At the DFT-r2SCAN level, NaU3O8 [P-62m] shows a unit-cell volume (12 atoms) of 173.3 Å³.
According to PBEsol+D3(BJ), zinc-blende AlN has a unit-cell volume of 83.04 Å³ and a number of atoms in the cell of 8.
According to SCAN0, rhombohedral LiCdSeI [R3m, no. 160] has a unit-cell volume (hexagonal axes) of 358.2 Å³ and a number of formula units Z of 3.
According to DFT-r2SCAN, rhombohedral K<sub>3</sub>Sr<sub>5</sub>Ge<sub>4</sub>Ta<sub>4</sub>O<sub>24</sub> [R-3m, no. 166] has a unit-cell volume (hexagonal axes, 120 atoms) of 1480 Å³ and a volume per atom of 12.33 Å³.
According to DFT-r2SCAN, hexagonal Ta<sub>2</sub>OsC [P6<sub>3</sub>/mmc, no. 194] has a unit-cell volume of 110.4 Å³, a number of formula units Z of 2 and a volume per atom of 13.80 Å³.
According to r2SCAN+rVV10, monoclinic C<sub>18</sub>H<sub>16</sub>BrNO<sub>4</sub> [P2<sub>1</sub>, no. 4] has a unit-cell volume (80 atoms) of 801.6 Å³.
According to r2SCAN+rVV10, Li2Ba2ThS5 [C2/m] has a unit-cell volume (Z = 2) of 494.6 Å³.
At the DFT-r2SCAN level, cubic NiIrBe<sub>2</sub> [Fm-3m, no. 225] shows a unit-cell volume of 156.3 Å³ and a number of atoms in the cell of 16.
According to r2SCAN+D3(BJ), Cd4SSeTe2 [P3m1] has a unit-cell volume of 243.9 Å³, a number of formula units Z of 1 and a volume per atom of 30.48 Å³.
According to SevenNet-0 (machine-learned potential), rutile HfO2 [P42/mnm] has a unit-cell volume (6 atoms) of 76.31 Å³.
According to AM05, rhombohedral Ag<sub>3</sub>Si<sub>2</sub> [R-3m, no. 166] has a unit-cell volume (hexagonal axes) of 236.4 Å³ and a number of formula units Z of 3.
According to r2SCAN+U, triclinic MgFeSn<sub>2</sub>O<sub>6</sub> [P1, no. 1] has a unit-cell volume of 115.1 Å³ and a number of atoms in the cell of 10.
According to r2SCAN+rVV10, Chevrel-phase Mo<sub>3</sub>S<sub>4</sub> has a unit-cell volume (hexagonal axes) of 796.7 Å³ and a number of formula units Z of 6.
According to DFT-PBE, rhombohedral HgZnSe<sub>2</sub> [R3m, no. 160] has a unit-cell volume (hexagonal axes) of 324.1 Å³ and a number of formula units Z of 3.
According to DFT-r2SCAN, trigonal TiWC [P3m1, no. 156] has a unit-cell volume of 37.38 Å³ and a number of formula units Z of 1.
At the DFT-r2SCAN level, CuAu-ordered Ga<sub>2</sub>AsSb [P-4m2, no. 115] shows a unit-cell volume of 102.9 Å³, a number of formula units Z of 1 and a volume per atom of 25.72 Å³.